CGe4SiSn2 (space group Pm)
functional: PBEsol
unit cell volume: 173.8 Å³
number of formula units Z: 1
volume per atom: 21.73 Å³

BrLu (space group R-3m)
functional: r²SCAN+rVV10
unit cell volume (hexagonal axes, 12 atoms): 339.2 Å³
volume per atom: 28.27 Å³

zinc-blende AlP
functional: CHGNet 0.3.0+D3(BJ) (machine-learned potential)
unit-cell volume (Z = 4): 161.4 Å³
volume per atom: 20.17 Å³

CoO12TiV4 (space group C2)
functional: r²SCAN+U
cell volume: 486.0 Å³
number of atoms in the cell: 36

GaGeSiAs (space group R3m)
functional: r2SCAN
cell volume V (hexagonal axes, 24 atoms): 528.7 Å³

AlAs4In4P (space group Imm2)
functional: PBEsol
volume of the conventional unit cell: 528.9 Å³
number of formula units Z: 2

AsIn4P2Sb (space group P-4m2)
functional: GFN1-xTB (tight binding)
cell volume V: 229.2 Å³
number of atoms in the cell: 8

Na2O7Ti3 (space group P21/m)
functional: revTPSS
conventional cell volume (24 atoms): 293.8 Å³

Ga3S4 (space group C2/m)
functional: r²SCAN+rVV10
unit cell volume: 640.1 Å³
number of atoms in the cell: 28

Be7CuOs2Si2 (space group R3m)
functional: r2SCAN
unit-cell volume (hexagonal axes): 339.1 Å³
number of formula units Z: 3

Fe2Ni (space group Fm-3m)
functional: RPBE
unit cell volume: 170.7 Å³
number of atoms in the cell: 12
volume per atom: 14.23 Å³

CuF4Na2 (space group P21/c)
functional: r2SCAN
unit-cell volume: 168.0 Å³
number of atoms in the cell: 14

HInO3S (space group P-1)
functional: PBEsol
volume of the conventional unit cell: 152.6 Å³
number of formula units Z: 2

Ce6CoPuTl2 (space group Fm-3m)
functional: r2SCAN
cell volume: 1059 Å³
number of formula units Z: 4

Mn5O8Sb (space group R-3m)
functional: PBE+U
unit cell volume (hexagonal axes, Z = 3): 530.5 Å³
volume per atom: 12.63 Å³

InO3Sc (space group R3c)
functional: PET-OMAD-S (machine-learned potential)
cell volume (hexagonal axes, Z = 6): 365.1 Å³